GGA-PBE run on Y5Fe4Rh11B4 (P4/mmm) finished: volume of the unit cell = 353.3 Å³, number of atoms in the cell = 24, volume per atom = 14.72 Å³